Calculations on Pb8In15GaO40 (space group Cm, no. 8) with r²SCAN yield a volume of 15 Å³/atom.
Calculations on RaVOF4 (space group Fdd2, no. 43) with r2SCAN+U yield an on-site magnetic moment m_V of 0.73 μ_B and an on-site magnetic moment m_O of -0.11 μ_B.
Calculations on TaRhP (space group P-62m) with r²SCAN yield a DOS at EF of 0.38 per eV per atom.
Calculations on MgScRhO4 (space group Imma, no. 74) with r²SCAN yield a m*_DOS (electrons) of 0.69 mₑ, an effective conduction band density of states (300 K) of 1.4e+19 per cm³, a ΔE to next CB of 0.53 eV, a hole effective mass mh* of 1.9 mₑ, a valence-band density-of-states effective mass of 1.8 mₑ and a valence band effective density of states Nv at 300 K of 6.3e+19 per cm³.
Calculations on the NbO(100)/hexagonal BN(0001) interface with r2SCAN+rVV10 yield a shortest nearest-neighbor distance across the interface of 2.34 Å and a potential step due to the interface dipole of 0.19 eV.
Calculations on an As vacancy (VAs) in Ga8As7P (space group F-43m, no. 216) (4a position with (x, y, z) = (0, 0, 0)) with DD-RSH-CAM (remark: further charges may be stable) yield a (+/3+) thermodynamic transition level above the valence band edge of 0.04 eV, a (+/3+) thermodynamic transition level below the conduction band edge of 1.59 eV, a (0/+) thermodynamic transition level above the valence band edge of 1.63 eV and a (0/+) thermodynamic transition level below the conduction band edge of 0.00 eV.
Calculations on Fe3CoPd2Ni6 (space group P4mm) with PBEsol yield a volume of 11 Å³/atom.
Calculations on the a-HfO2/CoRu interface with r2SCAN with HSE06 band edges (remark: a learned potential made the glass; doubtful) yield a p-type SBH of 3.47 eV.
With r2SCAN+rVV10 with HSE06 band edges, we obtain for Fm-3m NdS(100) on Cmcm Sr2Ta2O7(010) (remark: this method failed a lab check: a barrier's change between two metals on one substrate; 4f levels left out) an n-type SBH of -0.08 eV and a p-type SBH of 4.44 eV.
Calculations on mobile holes (h⁺) in Y3CuGeSe7 (space group P6_3, no. 173) with r2SCAN+SOC yield a thermoelectric power at 900 K and a carrier density of 1e+18 cm⁻³ of 665 uV/K, a thermoelectric power at 900 K and a carrier density of 1e+19 cm⁻³ of 469 uV/K, a thermoelectric power at 900 K and a carrier density of 1e+20 cm⁻³ of 276 uV/K and a thermoelectric power at 900 K and a carrier density of 1e+21 cm⁻³ of 102 uV/K.
With PBEsol+SOC, we obtain for the (010) surface of CoCu2Al4 (space group Cm) (4.1 Å film) an electronic density of states near the Fermi level (within about 0.2 eV) of 0.542 states/eV per atom, a largest on-site spin moment of 1.368 μ_B and a highest atom-resolved orbital moment mL in absolute value of 0.053 μ_B.
With r2SCAN+SOC, we obtain for CuGaSeS (space group I212121) (remark: The undoped crystal's own electrons and holes change the coefficient by 10 μV/K or more up to 10¹⁸ per cm³ at 900 K, and the second set's often at heavier doping and lower temperature too. Those values hang on the gap, and on giving electrons and holes the same relaxation time. r2SCAN usually makes a gap too narrow. HSE06 gives these bands a gap of 1.72 eV) an intrinsic electrical conductivity in the a direction divided by the relaxation time at 600 K of 0.00068 ×10¹⁸ per Ω m s, an intrinsic electrical conductivity in the a direction divided by the relaxation time at 900 K of 0.026 ×10¹⁸ per Ω m s, a ratio of b-axis electrical conductivity to relaxation time at 600 K without doping of 0.00062 ×10¹⁸ per Ω m s, a ratio of b-axis electrical conductivity to relaxation time at 900 K without doping of 0.024 ×10¹⁸ per Ω m s, a σc/τ (undoped, 600 K) of 0.00069 ×10¹⁸ per Ω m s and a σc/τ (undoped, 900 K) of 0.026 ×10¹⁸ per Ω m s.
With PET-OMat-S (machine-learned potential), we obtain for In6PAs3Sb2 (space group P3m1) a G_Hill of 19.62 GPa, a modulus of elasticity (Hill average) of 51.11 GPa, a C11 of 72.70 GPa, a C12 of 32.95 GPa, a C13 of 22.05 GPa and a C33 of 88.54 GPa.
Calculations on Cu3SnP7 (space group P2_1/m, no. 11) with r²SCAN yield a D_calc of 4.50 g/cm^3, an energy relative to competing phases of 18 meV atom⁻¹ and an energy of cohesion of 3.67 eV atom⁻¹.
With r2SCAN+rVV10 with HSE06 band edges, we obtain for WS2(0001) covered by Ac(111) (remark: this method failed a lab check: a barrier's change between two metals on one substrate) an n-type SBH of 0.507 eV and a p-type SBH of 0.997 eV.
Calculations on α-iron(II) sulphate with r2SCAN+U yield a specific heat cv at 298 K of 0.643 J g⁻¹ K⁻¹.